Calculated properties

A N vacancy in orthorhombic Ba2VN3 (Cmce) (Wyckoff position 8f (0, 0.1, 0.37)) was studied in r2SCAN with HSE06 band edges (remark: further charges may be stable), where its zero phonon line (electron capture at charge +2) equals 1.45 eV, its relaxation energy (electron capture at charge +2) equals 0.32 eV, its mean phonon energy (electron capture at charge +2) equals 69 meV, its lower bound on the Huang Rhys factor (electron capture at charge +2) equals 4.7, its classical barrier to nonradiative capture (electron capture at charge +2) equals 0.97 eV and its emission peak if radiative (electron capture at charge +2) equals 1.12 eV.

Within r2SCAN with HSE06 band edges, a P dopant on an O site in tetragonal barium titanium oxide (P4mm) (1b position, fractional coordinates 0.5, 0.5, 0.04) (remark: further charges may be stable; By its imaginary polar vibration the perfect crystal would distort at 0 K, and these numbers are for the undistorted form) is found to have a zero phonon line (hole capture at charge -1) of 2.23 eV, a relaxation energy (hole capture at charge -1) of 0.76 eV, a mean phonon energy (hole capture at charge -1) of 62 meV, a lower bound on the Huang Rhys factor (hole capture at charge -1) of 12.3 and an emission peak if radiative (hole capture at charge -1) of 1.46 eV.

A N dopant on an O site in olivine magnesium orthogermanate (Wyckoff position 4c at (0.41, 0.25, 0.29)) was studied in r2SCAN with HSE06 band edges, where its zero phonon line (hole capture at charge -1) equals 2.77 eV, its relaxation energy (hole capture at charge -1) equals 1.09 eV, its mean phonon energy (hole capture at charge -1) equals 65 meV, its lower bound on the Huang Rhys factor (hole capture at charge -1) equals 16.7, its classical barrier to nonradiative capture (hole capture at charge -1) equals 0.65 eV and its emission peak if radiative (hole capture at charge -1) equals 1.68 eV.

Within r2SCAN with HSE06 band edges, C on Si's site in β-Si3N4 (P63/m) is found to have a zero phonon line (hole capture at charge -1) of 4.22 eV, a relaxation energy (hole capture at charge -1) of 1.43 eV, a mean phonon energy (hole capture at charge -1) of 66 meV, a lower bound on the Huang Rhys factor (hole capture at charge -1) of 21.6, a classical barrier to nonradiative capture (hole capture at charge -1) of 1.36 eV and an emission peak if radiative (hole capture at charge -1) of 2.79 eV.

A Bi vacancy in orthorhombic Bi2SiO5 (bismuth metasilicate) (Cmc2_1) was studied in r2SCAN with HSE06 band edges (remark: further charges may be stable), where its zero phonon line (electron capture at charge +1) equals 2.71 eV, its relaxation energy (electron capture at charge +1) equals 1.75 eV, its mean phonon energy (electron capture at charge +1) equals 79 meV, its classical barrier to nonradiative capture (electron capture at charge +1) equals 0.13 eV, its emission peak if radiative (electron capture at charge +1) equals 0.96 eV and its emission width at 300 K (electron capture at charge +1) equals 0.92 eV.

Within r2SCAN+rVV10 with HSE06 band edges, a Sn dopant on an In site in rhombohedral InBr3 (indium(III) bromide) (R-3) is found to have a zero phonon line (hole capture at charge 0) of 2.14 eV, a relaxation energy (hole capture at charge 0) of 0.70 eV, a mean phonon energy (hole capture at charge 0) of 17 meV, a lower bound on the Huang Rhys factor (hole capture at charge 0) of 40.8, a classical barrier to nonradiative capture (hole capture at charge 0) of 0.74 eV and an emission peak if radiative (hole capture at charge 0) of 1.44 eV.

A Mg dopant on a Lu site in trigonal Fr3Lu(PO4)2 (P-3m1) was studied in r2SCAN with HSE06 band edges (remark: further charges may be stable), where its zero phonon line (electron capture at charge 0) equals 4.41 eV, its relaxation energy (electron capture at charge 0) equals 1.38 eV, its mean phonon energy (electron capture at charge 0) equals 70 meV, its classical barrier to nonradiative capture (electron capture at charge 0) equals 1.68 eV, its emission peak if radiative (electron capture at charge 0) equals 3.04 eV and its emission width at 300 K (electron capture at charge 0) equals 0.78 eV.

Within DD-RSH-CAM, a Si dopant on an O site in rutile (titania) is found to have a zero phonon line (hole capture at charge +3) of 3.28 eV, a relaxation energy (hole capture at charge +3) of 1.02 eV, a mean phonon energy (hole capture at charge +3) of 86 meV, a lower bound on the Huang Rhys factor (hole capture at charge +3) of 11.9 and an emission peak if radiative (hole capture at charge +3) of 2.26 eV.

Within r2SCAN with HSE06 band edges, Dy on Sr's site in Sr2DyNbO6 (P21/c) (remark: further charges may be stable) is found to have a zero phonon line (hole capture at charge 0) of 4.25 eV, a relaxation energy (hole capture at charge 0) of 0.93 eV, a mean phonon energy (hole capture at charge 0) of 77 meV, a lower bound on the Huang Rhys factor (hole capture at charge 0) of 12.2, a classical barrier to nonradiative capture (hole capture at charge 0) of 2.96 eV and an emission peak if radiative (hole capture at charge 0) of 3.32 eV.

Within r2SCAN with HSE06 band edges, La vacancy in SrLaMgTaO6 (Pc) is found to have a zero phonon line (electron capture at charge +1) of 4.22 eV, a relaxation energy (electron capture at charge +1) of 3.60 eV, a mean phonon energy (electron capture at charge +1) of 29 meV, a lower bound on the Huang Rhys factor (electron capture at charge +1) of 126.1 and a classical barrier to nonradiative capture (electron capture at charge +1) of 0.03 eV.

Within DD-RSH-CAM, an O dopant on a F site in β-yttrium trifluoride (Wyckoff position 4c at (0.48, 0.25, 0.91)) is found to have a zero phonon line (hole capture at charge -1) of 7.01 eV, a relaxation energy (hole capture at charge -1) of 2.25 eV, a mean phonon energy (hole capture at charge -1) of 43 meV, a lower bound on the Huang Rhys factor (hole capture at charge -1) of 52.5, a classical barrier to nonradiative capture (hole capture at charge -1) of 2.51 eV and an emission peak if radiative (hole capture at charge -1) of 4.75 eV.

Within r2SCAN+rVV10 with HSE06 band edges, N on Sb's site in wurtzite AlSb (P63mc) is found to have a zero phonon line (hole capture at charge -1) of 1.26 eV, a relaxation energy (hole capture at charge -1) of 0.06 eV, an emission peak if radiative (hole capture at charge -1) of 1.20 eV and an emission width at 300 K (hole capture at charge -1) of 0.13 eV.

Within DD-RSH-CAM, an interstitial Ag atom in cubic MgO (magnesia) (Fm-3m) (remark: further charges may be stable) is found to have a zero phonon line (electron capture at charge +2) of 6.61 eV, a relaxation energy (electron capture at charge +2) of 1.49 eV, a mean phonon energy (electron capture at charge +2) of 71 meV, a classical barrier to nonradiative capture (electron capture at charge +2) of 4.40 eV, an emission peak if radiative (electron capture at charge +2) of 5.12 eV and an emission width at 300 K (electron capture at charge +2) of 0.82 eV.

Within r2SCAN+rVV10 with HSE06 band edges, a Sb dopant on a Se site in monoclinic In3AsSe3 (Cm) (Wyckoff site 2a, x = 0.68, y = 0, z = 0.53) (remark: further charges may be stable) is found to have a zero phonon line (electron capture at charge 0) of 0.42 eV, a relaxation energy (electron capture at charge 0) of 0.50 eV, a mean phonon energy (electron capture at charge 0) of 16 meV, a lower bound on the Huang Rhys factor (electron capture at charge 0) of 30.9 and a classical barrier to nonradiative capture (electron capture at charge 0) of 0.00 eV.

Ni on Si's site in Si2SeS3 (Cm) was studied in r2SCAN+rVV10 with HSE06 band edges, where its zero phonon line (hole capture at charge -2) equals 2.69 eV, its relaxation energy (hole capture at charge -2) equals 0.27 eV, its mean phonon energy (hole capture at charge -2) equals 35 meV, its lower bound on the Huang Rhys factor (hole capture at charge -2) equals 7.5, its classical barrier to nonradiative capture (hole capture at charge -2) equals 5.51 eV and its emission peak if radiative (hole capture at charge -2) equals 2.43 eV.

A Cl dopant on an O site in orthorhombic AgVO3·H2O (Pnma) (Wyckoff position 4c at (0.2, 0.25, 0.23)) was studied in r2SCAN+rVV10 with HSE06 band edges (remark: further charges may be stable), where its zero phonon line (hole capture at charge 0) equals 1.85 eV, its relaxation energy (hole capture at charge 0) equals 0.60 eV, its mean phonon energy (hole capture at charge 0) equals 107 meV, its emission peak if radiative (hole capture at charge 0) equals 1.25 eV and its emission width at 300 K (hole capture at charge 0) equals 0.61 eV.